DFT results

Within AM05, CuNiO2 [C2/c] (remark: doubtful: it includes the strain energy of another functional's geometry) is found to have an enthalpy of formation of -0.66 eV/atom.
Within r2SCAN meta-GGA, La5Ni2Cu [I4/mcm] is found to have an enthalpy of formation of -0.15 eV/atom.
Within r²SCAN+U, VSbO2 [C2/m] is found to have a 2p-projected electron count per O site in the occupied bands of 5.0 and an occupied O 2p band center relative to the Fermi level of -5.20 eV.
Within r²SCAN+U, MgFe₃Cr₂V(PO₄)₆ [No. 1] is found to have a hole effective mass mh* at 7° to the [101] axis of 6.6 m₀ and a hole effective mass at 15° from the normal to the ac plane of 42 m₀.
Within r2SCAN meta-GGA, the MgHfTeO₆ (110) surface [No. 102] is found to have a surface energy σ of 1.32 J m⁻².
SrFe₂ZrO₆ [No. 31] was studied in rigid-ion Morse (force field) (remark: not the ground state), where its K0 equals 177 GPa.
Within r²SCAN+rVV10, Pbam Ru5Si3(010) on Fm-3m TiN(100) is found to have a separation work of 2.41 J m⁻², a d_min (film–substrate) of 1.91 angstrom and a Φ(Ru₅Si₃) − Φ(TiN) of 1.77 eV.
Within r2SCAN meta-GGA, CuMg₃₀AlO₃₂ [No. 123] is found to have a max. polar LO freq. of 741 cm^-1.
InMo₄O₆ [No. 127] was studied in r²SCAN+U, where its 5s-projected electron count per In site in the occupied bands equals 1.2, its occupied In 5s band center relative to the Fermi level equals -3.82 eV, its 5p-projected electron count per In site in the occupied bands equals 1.0, its occupied In 5p band center relative to the Fermi level equals -3.29 eV, its 4d-projected electron count per Mo site in the occupied bands equals 4.2 and its occupied Mo 4d band center relative to the Fermi level equals -3.90 eV.
Rh₃AuGe₄ [No. 6] was studied in r2SCAN meta-GGA, where its total DOS at the Fermi energy calculated with SOC equals 0.19 per eV per atom.
Within PET-MAD-S 1.6 (machine-learned potential), Rb₂LuInI₆ [No. 225] is found to have a highest Γ-point phonon frequency of the simulation cell of 128.5 cm^-1.
Within r²SCAN+rVV10, CsCrTe2 [R3m] is found to have an energy above hull (E_hull) of 0.0 meV/atom, an energy of cohesion of 3.19 eV/atom, a ρ_calc of 5.68 g/cm^3 and a formation enthalpy with spin-orbit coupling of -0.797 eV/atom.
La₈SnBi₃Te₄ [No. 166] was studied in r²SCAN+rVV10, where its small-sphere absorption in water over the 400–700 nm range equals 12 μm²/μm³ and its small-sphere absorption in water over the 700–1350 nm range equals 6.7 μm²/μm³.
the P3̄m1 BaMg₂P₂(0001)/Fd3̄m Si(110) heterojunction, lattice match 3 was studied in r²SCAN+rVV10 with HSE06 band edges, where its Ev(BaMg₂P₂) - Ev(Si) equals -0.559 eV and its Ec(BaMg₂P₂) - Ec(Si) equals 0.0813 eV.
Ta2Mo3 [I4/mmm] was studied in r2SCAN meta-GGA, where its enthalpy of formation equals -0.20 eV/atom.
Within r2SCAN meta-GGA, Ca2MgSn [P4/mmm] is found to have a mean net atomic charge of Ca from Bader analysis of 1.26 e, a mean net atomic charge of Mg from Bader analysis of -0.27 e and a mean net atomic charge of Sn from Bader analysis of -2.25 e.
Within PBEsol+D3, LaCu₄Sn₂ [No. 140] is found to have a N(E) within ~0.4 eV of EF of 0.288 states/eV per atom.
AuCuGa₂Te₂Se₂ [No. 5] was studied in HISS, where its electron band mass equals 0.09 m₀.
Within r²SCAN+rVV10, P6₃/m Ti₃Se₄(101̄0) on a Fm3̄m NaBr(110) substrate is found to have a d_min (film–substrate) of 2.62 angstrom and an interface dipole potential step ΔV of 1.30 eV.
HfSnGe2O8 [C2/m] was studied in PBEsol+U, where its computed minimum direct band gap equals 1.657 eV.
Hf₂AlN MAX phase was studied in r²SCAN+rVV10, where its ρ_calc equals 10.65 g/cm^3, its energy relative to competing phases equals 37 meV/atom, its energy of cohesion equals 6.69 eV/atom and its total density of states (TDOS) at EF equals 0.32 per eV per atom.
BaMn(SeO₄)₂ [No. 148] was studied in r²SCAN+U, where its energy above hull (E_hull) equals 52 meV/atom and its ρ_calc equals 4.65 g/cm^3.
Ni₅O₆ [No. 12] was studied in r2SCAN meta-GGA, where its largest atomic magnetic moment equals 1.56 Bohr magnetons, its net magnetization equals 0.00 T and its energy by which FM order is favored over the best competing order equals -89 meV per magnetic atom.
Within r2SCAN meta-GGA, Sr₂RhPd₃As₄ [No. 115] is found to have an Im ε_inter at ħω = 3 eV of 5.7 and an Im ε_inter at ħω = 5 eV of 6.8.
Within HSE06 hybrid DFT, Co2MnSn [Fm-3m] (remark: in its own antiferromagnetic order) is found to have a magnetic moment per atom of 0.00 μB per atom. In experiments on it, the saturation moment per atom is 1.24 μB (low temperature compared to Tc, SQUID magnetometry).
Within r²SCAN+rVV10, TlTbSe₂ [No. 166] (at 600 K) is found to have a lattice thermal conductivity κL in the a direction of 0.81 W m⁻¹ K⁻¹, a κL along b of 0.81 W m⁻¹ K⁻¹ and a c-axis phonon thermal conductivity kph of 0.62 W m⁻¹ K⁻¹.
LaMgGa₃ [No. 63] was studied in r2SCAN meta-GGA, where its stiffness matrix element C44 equals 40.9 GPa, its stiffness matrix element C55 equals 45.0 GPa and its stiffness matrix element C66 equals 19.1 GPa.
Sn vacancy in Mg2SnGeN4 [Pmn21] (in equilibrium with the phases into which the crystal would decompose) was studied in r²SCAN with HSE06 band edges (remark: further charges may be stable), where its formation energy with the Fermi level at midgap equals 6.17 eV.
palladium disulfide [No. 12] was studied in r²SCAN and r²SCAN+rVV10, where its max. polar LO freq. equals 416 cm^-1.
chalcopyrite copper gallium disulfide was studied in DFT-LDA, where its enthalpy of formation equals -0.70 eV/atom.
Within r²SCAN+U+rVV10, Rb₂VBr₄Cl₂ [No. 139] is found to have an energy above hull (E_hull) of 8 meV/atom and a ρ_calc of 3.85 g/cm^3.
Within r²SCAN+rVV10, P63/mmc Ti(0001) on Pmn21 Cu3AsS4(110) is found to have a d_min (film–substrate) of 2.31 angstrom and an interface dipole potential step ΔV of -0.309 eV.